Simulation summary

- Cu1 I2 O2 Sr2 (space group I4/mmm): DFT (LDA) cell volume V 299.6 Å³, number of atoms in the cell 14, volume per atom 21.40 Å³
- Co1 Ni2 Ru1 Si8 (space group Cmmm): PET-OMAD-S (machine-learned potential) unit cell volume 318.8 Å³, number of formula units Z 2
- N4 Si1 Sn1 Zn2 (space group Pmn2₁): r2SCAN+rVV10 volume of the unit cell 186.4 Å³, number of formula units Z 2, volume per atom 11.65 Å³
- Hf2 S6 Ti1 (space group R-3): HSE06+D3(BJ) volume of the unit cell (hexagonal axes) 537.1 Å³, number of formula units Z 3
- ZrRuIrIn (space group I-4m2): DFT-r2SCAN volume of the conventional unit cell 135.1 Å³, number of atoms in the cell 8, volume per atom 16.89 Å³
- Hg1 Te2 Zn1 (space group Pmn2₁): r2SCAN+rVV10 cell volume V (8 atoms) 249.4 Å³
- HfZr2Se3Te3 (space group P31m): rVV10 conventional cell volume (Z = 1) 258.3 Å³
- zinc-blende SnGe: PET-OMAD-S (machine-learned potential) unit cell volume (8 atoms) 228.1 Å³, volume per atom 28.51 Å³
- Al1 Ga1 O1 Sc6 (space group P4/nmm): DFT-PBEsol cell volume (Z = 2) 329.5 Å³
- Co1 Ni1 Pt6 (space group P4/mmm): DFT-PBEsol unit cell volume 112.0 Å³, number of atoms in the cell 8, volume per atom 14.00 Å³
- InGa3Sb4 (space group P3m1): DFT (LDA) unit cell volume (16 atoms) 468.2 Å³, volume per atom 29.26 Å³
- cadmium telluride: DFT (LDA) cell volume (8 atoms) 260.4 Å³
- Ga1 In1 La4 Rh4 (space group C2/m): DFT-r2SCAN conventional cell volume 454.8 Å³, number of formula units Z 2
- Ta3 W1 (space group Cmcm): DFT-r2SCAN volume of the conventional unit cell 278.6 Å³, number of formula units Z 4
- Hf1 Ti1 (space group Pmm2): PET-OMat-S (machine-learned potential) volume of the conventional unit cell (6 atoms) 118.8 Å³
- Ac6CoInGe (space group Immm): DFT-r2SCAN unit-cell volume (36 atoms) 1304 Å³, volume per atom 36.21 Å³
- Ge3 Zr5 (space group Pnma): DFT-r2SCAN cell volume 644.8 Å³, number of atoms in the cell 32
- Cd4 Hg1 Se5 (space group Imm2): DFT (LDA) unit cell volume (20 atoms) 540.7 Å³
- Cd1 O6 Pb2 Te1 (space group R-3): DFT-HSE06 conventional cell volume (hexagonal axes, 30 atoms) 423.9 Å³
- Eu2 Pb1 (space group Pnma): DFT-r2SCAN cell volume V 409.8 Å³, number of formula units Z 4
- Cd4 Mg1 O7 Zn2 (space group Imm2): DFT-r2SCAN cell volume 397.0 Å³, number of atoms in the cell 28
- C3 Hf1 Mo1 Ta1 (space group C2/c): vdW-DF-cx unit-cell volume (24 atoms) 268.2 Å³
- α-Ti (space group P63/mmc): PET-OMat-S (machine-learned potential) conventional cell volume 34.66 Å³, number of atoms in the cell 2
- Mg2 O6 Se1 Te1 (space group Pmn2₁): DFT-r2SCAN cell volume V 237.4 Å³, number of formula units Z 2, volume per atom 11.87 Å³